Simulation summary

## PtRbO₆Cl (P312), +1% uniaxial strain along [0001]
DFT (PBEsol) results
volume: 14.7 Å³/atom